{"compound": "tetragonal Ba2CuF6", "space_group": "I4/mmm, #139", "method": "DFT-PBEsol", "remark": "doubtful", "volume of the unit cell (18 atoms) [Å³]": 265.2}
{"compound": "orthorhombic SbSeI (antimony selenoiodide)", "space_group": "Pnma, #62", "method": "B3LYP", "remark": "it relaxed far from the starting structure", "volume of the unit cell (Z = 4) [Å³]": 544.2}
{"compound": "Al6N5P", "space_group": "P31m", "method": "DFT-r2SCAN", "volume of the unit cell (Z = 1) [Å³]": 140.0, "volume per atom [Å³]": 11.66}
{"compound": "monoclinic Hf2O8TaY", "space_group": "P2/c, #13", "method": "DFT-r2SCAN", "volume of the unit cell [Å³]": 280.8, "number of formula units Z": 2}
{"compound": "L10 CoPt", "method": "MACE-MPA-0 (machine-learned potential)", "volume of the unit cell [Å³]": 27.05, "number of atoms in the cell": 2}
{"compound": "tetragonal ordered Mg0.6Cd0.4O", "space_group": "I4/mmm, #139", "method": "PBEsol+U", "volume of the unit cell (20 atoms) [Å³]": 223.4, "volume per atom [Å³]": 11.17}
{"compound": "tetragonal CaMg2NSb", "space_group": "P4/mmm, #123", "method": "DFT-r2SCAN", "volume of the unit cell (Z = 1) [Å³]": 92.95, "volume per atom [Å³]": 18.59}
{"compound": "orthorhombic Al8Co3Cu3Pt2", "space_group": "Pmm2, #25", "method": "SevenNet-0 (machine-learned potential)", "volume of the unit cell (Z = 1) [Å³]": 209.3}
{"compound": "YRu2Zn20", "space_group": "Fd-3m", "method": "DFT-r2SCAN", "volume of the unit cell [Å³]": 2782, "number of formula units Z": 8}
{"compound": "orthorhombic CsHTe", "space_group": "Pnna, #52", "method": "DFT-HSE06", "volume of the unit cell [Å³]": 838.6, "number of atoms in the cell": 24}
{"compound": "tetragonal CuAlS2 (copper aluminum disulfide)", "space_group": "P4_2/m, #84", "method": "DFT-r2SCAN", "volume of the unit cell (8 atoms) [Å³]": 190.2, "volume per atom [Å³]": 23.78}
{"compound": "orthorhombic AuBa2SbSe4", "space_group": "Pmmm, #47", "method": "DFT-r2SCAN", "volume of the unit cell (Z = 1) [Å³]": 253.5}
{"compound": "monoclinic AgCu8NiPt2", "space_group": "P2/m, #10", "method": "EAM (force field)", "volume of the unit cell [Å³]": 147.5, "number of atoms in the cell": 12, "volume per atom [Å³]": 12.30}
{"compound": "orthorhombic BrDyS", "space_group": "Pmmn, #59", "method": "r²SCAN+rVV10", "volume of the unit cell (6 atoms) [Å³]": 173.2}
{"compound": "diamond (carbon)", "method": "LCBOP (force field)", "volume of the unit cell [Å³]": 45.32, "number of atoms in the cell": 8, "volume per atom [Å³]": 5.665}
{"compound": "orthorhombic silver chromate", "method": "PBE+D3", "remark": "D3 may have made this false", "volume of the unit cell [Å³]": 387.2, "number of formula units Z": 4}